Simulation summary

formula; space group; case; theory; remark; result
c-In2O3; -; Zn-F pair (Zn_{In}–F_{i}); PBE0; Zn_In–F_i can rearrange into a lower defect; (−1/−2) CTL above the VBM 2.07 eV
Si0.93Al0.07O0.09N1.25 glass; -; -; r2SCAN+rVV10; a learned potential made the glass; "⟨Z*⟩ of Al 2.80 e; ⟨Z*⟩ of N -2.44 e; ⟨Z*⟩ of O -2.06 e; ⟨Z*⟩ of Si 3.28 e"
SbOF3; P212121; -; HSE06; -; "calculated smallest valence-to-conduction band separation at the same k-point 4.19 eV; bandgap calculated with spin–orbit coupling (SOC) 4.17 eV; calculated minimum direct band gap with spin-orbit coupling 4.20 eV"
IrAl2O6; P-31m; -; r2SCAN+rVV10; -; ΔEf -1.95 eV atom⁻¹